Simulation summary

When iron boride (FeB) [No. 63] is calculated with r2SCAN (remark: without LO-TO splitting), the highest-frequency Γ mode without LO–TO splitting is 817 cm⁻¹.
We ran PBEsol on tantalum oxide (Ta2O5) [No. 59] (-1% biaxial strain in the (001) plane) (remark: without LO-TO splitting) and found that its highest-frequency Γ mode without LO–TO splitting is 1024 cm⁻¹.
When gadolinium niobium oxide (GdNbO4) [No. 88] is calculated with r2SCAN (remark: without LO-TO splitting), the highest-frequency Γ mode without LO–TO splitting is 803 cm⁻¹.
When barium nickel oxide (BaNi3O4) [No. 65] is calculated with MACE-MPA-0 (machine-learned potential) (remark: doubtful: it relaxed to a cell whose proportions differ from the given one's by over 8%; without LO-TO splitting), the highest-frequency Γ mode without LO–TO splitting is 368 cm⁻¹.